Within r2SCAN, cubic germanium telluride (Fm-3m) is found to have an Eg (r2SCAN, no SOC) of 0.12 eV. Measurements on GeTe (R3m) find an optical gap of 0.5 eV.
Within r2SCAN, MgCaAsCl (R-3m) is found to have an Eg (r2SCAN, no SOC) of 2.35 eV.
Within r2SCAN, Cd2SiTe4 (I-42m) is found to have an Eg (r2SCAN, no SOC) of 1.90 eV.
Within r2SCAN, GeSbP (Pm) is found to have an Eg (r2SCAN, no SOC) of 0.30 eV.
Within r2SCAN, Al2PtBr8 (C2/m) is found to have an Eg (r2SCAN, no SOC) of 2.19 eV.
C8H16N4O5 (P21) was studied in r2SCAN, where its Eg (r2SCAN, no SOC) equals 4.77 eV.
Within r2SCAN, C4H6O6 (tartaric acid) (P-1) is found to have an Eg (r2SCAN, no SOC) of 4.48 eV.
BiBaRbO4 (I4mm) was studied in r2SCAN, where its Eg (r2SCAN, no SOC) equals 1.49 eV.
ordered Rb0.8K0.2F (I4/m) was studied in r2SCAN, where its Eg (r2SCAN, no SOC) equals 6.43 eV.
Within r2SCAN, ZrCa7N6 (Ibam) is found to have an Eg (r2SCAN, no SOC) of 1.60 eV.
Zn2Al2S5 (P21) was studied in r2SCAN, where its Eg (r2SCAN, no SOC) equals 3.71 eV.
Within r2SCAN, C12H14N4O4Zn (C2/c) is found to have an Eg (r2SCAN, no SOC) of 3.62 eV.